Calculated properties

Fe2CoSn3 intermetallic (space group Cmmm, no. 65) by r2SCAN meta-GGA => 44 component of the elastic stiffness tensor in Voigt notation 35.7 GPa, 55 component of the elastic stiffness tensor in Voigt notation 42.5 GPa, 66 component of the elastic stiffness tensor in Voigt notation 50.0 GPa
SnSb4Se7 (space group P-3m1, no. 164) by r2SCAN+rVV10 => G 23.0 GPa, elastic modulus 57.3 GPa, Poisson ratio (ν) 0.24, crystallographic density D_x 5.91 g/cm³, incompressibility K 34.2 GPa, A_U 1.4
MgMnRh2 intermetallic (space group P4/mmm, no. 123) by r2SCAN meta-GGA => average Bader charge of Mg 1.59 e, average Bader charge of Mn 0.75 e, average Bader charge of Rh -1.17 e
strontium gold nitride (Sr2AuN) (space group R-3m, no. 166) by r2SCAN meta-GGA => hole effective mass m_h* in the (001) plane 8.4 mₑ, m_h* along c 19 mₑ
melt-quenched amorphous Ti33.33O66.67, Cd atom occupying a Ti site (CdTi) by HSE06 hybrid DFT (remark: this method failed its lab check; a learned potential made the glass; the carrier often lies away from the defect) => site-to-site standard deviation of the ε(0/-1) transition level relative to the valence band maximum 0.09 eV, site-to-site standard deviation of the ε(-1/-2) transition level relative to the valence band maximum 0.24 eV
yttrium osmium oxide (Y5Os2O12) (space group C2/m, no. 12) by r2SCAN meta-GGA => net magnetic moment μ 0.00 μB/atom
rubidium cadmium thallium chloride (RbCdTlCl6) (space group P312, no. 149), in the unit cell of CsCdTlCl6 by DFT-LDA => lowest optical-branch frequency at the BZ center (negative for an imaginary mode) 41.99 cm-1
rock-salt TaC, +0.8% [110] uniaxial strain by DFT (PBEsol) => mean density of states in a window of roughly ±0.2 eV centred on E_F 0.306 states/eV per atom, average v_F 9.723 10⁵ m/s, E(ε) − E(0) 1.117 meV atom⁻¹, longitudinal stress in uniaxial tension (+) or compression (−) 4.223 GPa